First-principles data

## tetragonal EuAgTeF (P4/nmm, no. 129)
DFT-PBEsol results
lowest zone-center optical phonon frequency (negative if imaginary): 52.91 cm-1

## trigonal elemental selenium (P3₁21, no. 152)
DFT (r2SCAN) results
incompressibility: 14 GPa
experimental value: bulk modulus = 9.1 GPa (hexagonal, 298 K)

## orthorhombic Ti₂AuGa₃ (Imm2, no. 44)
DFT (r2SCAN) results
worst-axis ρ0λ: 54.4 ×10⁻¹⁶ Ω m²

## cubic TiTaRu₂ (Fm-3m, no. 225)
DFT (r2SCAN) results
shear elastic modulus: 94 GPa
E-modulus: 250 GPa

## tetragonal La₂Au₄InSi₃ (P-4m2, no. 115)
DFT (r2SCAN) results
volume: 20.7 Å³/atom

## monoclinic SrLaMgTaO₆ (Pc, no. 7)
DFT (r2SCAN) results
κph,a (300 K, r2SCAN BTE): 3.70 W/(m·K)
lattice contribution to the thermal conductivity along b at 300 K (Boltzmann transport, r2SCAN meta-GGA): 3.15 W/(m·K)
r2SCAN BTE lattice thermal conductivity along c at 300 K: 3.58 W/(m·K)
r2SCAN BTE mean free path Λ50 at 50% thermal conductivity accumulation at 300 K: 67.2 nm
r2SCAN-BTE orientationally averaged lattice thermal conductivity at 300 K in the isotopically pure limit: 3.51 W/(m·K)
four-phonon scattering fraction for heat-carrying modes at 300 K from the Boltzmann transport equation with r2SCAN: 5.8 %

## orthorhombic CsHO (Cmc2₁, no. 36)
DFT-PBEsol results
static dielectric constant: 12.7

## tetragonal La₂NiPd (P4/mmm, no. 123)
PET-OMat-S (machine-learned potential) results
remark: without LO-TO splitting
ω_max(Γ): 123 cm-1

## cubic scandium(III) fluoride, [110] axis strained uniaxially by -2%
hybrid DFT (HSE06) results
calculated band-gap energy: 8.79 eV

## triclinic GaPSe₂S₂ (P1, no. 1)
r2SCAN and r2SCAN+rVV10 results
ε_inf: 6.01
ε_ionic: 2.71
optical index n: 2.45
optical anisotropy Δn: 0.109
below-gap reflectance: 0.177
electronic contribution to the polarizability: 21.5 Å³ per formula unit

## cubic Ni₃SnN (Pm-3m, no. 221), (111) biaxial strain, ε = -1.5%
HISS results
lowest zone-center optical phonon frequency (negative if imaginary): 81.07 cm-1

## hexagonal AuPt (P-6m2, no. 187)
LAK results
volume: 21.7 Å³/atom

## monoclinic SbPF₆ (Pm, no. 6)
r2SCAN+rVV10 results
mh at 15° to [001]: 1.4 m_0
hole effective mass at 15° from the normal to the bc plane: 6.2 m_0

## hexagonal HfCo₆P₄ (P-6m2, no. 187)
DFT (r2SCAN) results
spin contribution to the total magnetic moment with SOC: 3.91 μB per formula unit

## tetragonal AgIn₄AlTe₈ (P-42m, no. 111)
DFT (r2SCAN) results
me*: 0.14 m_0

## C2221 Y3TaO7(100) on I-42d CuGaS2(110)
r2SCAN+rVV10 with HSE06 band edges results
valence band offset (Y₃TaO₇ relative to CuGaS₂): -1.67 eV
conduction band offset (Y₃TaO₇ relative to CuGaS₂): 1.21 eV

## ScIr3B (Pm-3m)
DFT (r2SCAN) results
density ρ: 15.05 g/cc
ΔE vs. competing phases: 92 meV per atom
E_coh per atom: 7.02 eV per atom
electronic DOS g(EF): 0.42 per eV per atom

## CaCuN (Cmcm)
DFT (r2SCAN) results
mean atoms-in-molecules (AIM) charge on Ca: 1.48 e
mean atoms-in-molecules (AIM) charge on Cu: 0.15 e
mean atoms-in-molecules (AIM) charge on N: -1.64 e

## rhombohedral Hg₂NiTeO₆ (R-3, no. 148)
r2SCAN+U results
n-type DOS effective mass: 0.20 m_0
300 K effective density of conduction-band states NC: 2.2e+18 cm⁻³
CB1–CB2 separation within the CBM spin channel: 2.35 eV
hole effective mass mp*: 2.2 m_0
hole density-of-states effective mass: 2.8 m_0
effective DOS Nv (T = 300 K): 1.2e+20 cm⁻³

## FeTa2S6 (Cm), electrons
r2SCAN with spin–orbit coupling results
remark: The undoped crystal's own electrons and holes change the coefficient by 10 μV/K or more up to 10¹⁸ per cm³ at 900 K, and the second set's often at heavier doping and lower temperature too. Those values hang on the gap, and on giving electrons and holes the same relaxation time. r2SCAN usually makes a gap too narrow
max. power factor/τ (T = 300 K): 30 ×10¹⁰ W/(m K² s)
max. power factor/τ (T = 600 K): 46 ×10¹⁰ W/(m K² s)
max. power factor/τ (T = 900 K): 52 ×10¹⁰ W/(m K² s)

## tetragonal ScNiC₂ (P4/nmm, no. 129), pair of Ni_Sc and Sc_Ni antisite defects, charge: 0
DFT (r2SCAN) results
remark: ends as another defect, in which an exchanged atom lies far from the site that it was given
energy required to interchange two atoms on nearby lattice sites: 3.59 eV

## orthorhombic SrAlGaPo₄ (I222, no. 23)
r2SCAN+rVV10 results
E_f: -0.67 eV per atom

## ScF₃(110) on a Rb₂Se(110) substrate
r2SCAN+rVV10 with HSE06 band edges results
valence band offset (ScF₃ relative to Rb₂Se): -5.85 eV
conduction band offset (ScF₃ relative to Rb₂Se): 0.309 eV

## orthorhombic B₅N₃Sb₂ (Imm2, no. 44)
DFT-PBEsol results
E_f: -0.08 eV per atom

## tetragonal CuGaGe₂N₄ (I-4, no. 82)
a fit to the RPA's screening (on r2SCAN's bands) results
range-separation parameter μ: 1.42 Å⁻¹

## monoclinic Ti₃Sn₅S₁₂ (Pm, no. 6)
r2SCAN+rVV10 results
volume: 22.1 Å³/atom

## C9H9F3N4O4 (P-1)
r2SCAN+rVV10 results
E_hull: 207 meV per atom
E_coh per atom: 4.87 eV per atom
density ρ: 1.83 g/cc

## orthorhombic K₂HI (Pnma, no. 62)
r2SCAN+rVV10 results
u_rms(I) along a at 298 K: 0.170 Å
r.m.s. amplitude of vibration of iodine parallel to the b axis at 298 K: 0.152 Å
I c-axis RMS displacement at 298 K: 0.190 Å

## monoclinic OsSbSe (P2₁/c, no. 14), Br(Se)
r2SCAN with HSE06 band edges results
remark: further charges may be stable
unpaired electron count at charge +1: 0.00
unpaired electron count at charge 0: 1
unpaired electron count at charge -1: 0.00

## tetragonal La₅InAl₄ (P4/mmm, no. 123)
DFT (r2SCAN) results
absorption cross section per particle volume (C_abs/V) for a small sphere immersed in water, 400 to 700 nm: 14 μm²/μm³
absorption cross section per particle volume (C_abs/V) for a small sphere immersed in water, 700 to 1350 nm: 3.2 μm²/μm³

## hexagonal LiBeAs(11-20) surface (P6₃mc, no. 186), thickness t = 7.7 Å
hybrid DFT (HSE06) results
surface IP: 4.33 eV

## tetragonal Y₂PdAl₈(113) surface (P4/mmm, no. 123), top layer 2 Al, then YAl
DFT (r2SCAN) results
mean tensile surface stress (τ11 + τ22)/2: 1.2 N/m